r2SCAN predicts that K₂CaMgP₂ (Ibam) has a cell volume V (24 atoms) of 673.7 Å³.
r2SCAN gives Ta₇Nb₁₂N₂₀ (P6̄m2) a unit cell volume (39 atoms) of 419.6 Å³.
PET-MAD-S 1.6 (machine-learned potential) gives TaNb2Mo2W (C2/m) a cell volume V of 403.4 Å³, a number of formula units Z of 4 and a volume per atom of 16.81 Å³.
PBE predicts that Cs2O (P63/mmc) has a cell volume V (6 atoms) of 194.1 Å³.
r2SCAN gives LiAuH₂ (R3̄m) a cell volume (hexagonal axes) of 128.4 Å³, a number of formula units Z of 3 and a volume per atom of 10.70 Å³.
MACE-MPA-0 (machine-learned potential) gives Na₂O (Pnma) a conventional cell volume (Z = 4) of 165.4 Å³ and a volume per atom of 13.79 Å³.
r2SCAN+rVV10 predicts that Cs2Mg3S4 (Ibam) has a unit-cell volume (36 atoms) of 991.4 Å³.
RPBE gives wurtzite ZnTe (P6₃mc) a unit-cell volume of 128.6 Å³ and a number of atoms in the cell of 4.
r2SCAN predicts that Rb₂LiWBr₆ (P6̄m2) has a volume of the unit cell (20 atoms) of 620.4 Å³.
LAK gives B2 ZrRu (Pm-3m) a conventional cell volume of 36.31 Å³ and a number of atoms in the cell of 2.
r2SCAN predicts that WPtAu (P4/nmm) has a unit cell volume (Z = 2) of 97.45 Å³.
PBEsol gives AgCrHfS₄ (P2/m) a unit-cell volume of 134.9 Å³ and a number of formula units Z of 1.
r2SCAN predicts that K₃InF₆ (Fm3̄m) has a cell volume V of 744.0 Å³ and a number of atoms in the cell of 40.
LDA predicts that NiAs-type NbS (P6₃/mmc) has a cell volume V of 59.15 Å³ and a number of formula units Z of 2.
r2SCAN predicts that Pb₄Cd₄S₇Se (P3m1) has a unit-cell volume of 485.7 Å³ and a number of atoms in the cell of 16.
BEEF-vdW gives C15 LaRh₂ (Fd3̄m) a unit cell volume of 464.6 Å³ and a number of formula units Z of 8.
r2SCAN+rVV10 predicts that GeTaS₄ (C2/m) has a unit cell volume (24 atoms) of 552.2 Å³.
PBEsol gives Ta₅NbC₃ (Cm) a unit cell volume (18 atoms) of 245.0 Å³.
r2SCAN predicts that hexagonal close-packed Sn has a unit cell volume of 54.05 Å³ and a number of atoms in the cell of 2.
r2SCAN predicts that GdRhAs (I4₁md) has a cell volume V of 243.0 Å³ and a number of atoms in the cell of 12.
r2SCAN+U gives CaFeSi₂O₆ (C2/c) a conventional cell volume (40 atoms) of 452.4 Å³ and a volume per atom of 11.31 Å³.
r2SCAN gives CeRu₂Al (Fm3̄m) a unit-cell volume (Z = 4) of 267.8 Å³.
MACE-MPA-0 (machine-learned potential) gives C15 TaV₂ a unit cell volume of 363.3 Å³ and a number of atoms in the cell of 24.
PBEsol gives Na3LaAs2 (P-3m1) a volume of the unit cell of 141.4 Å³, a number of atoms in the cell of 6 and a volume per atom of 23.57 Å³.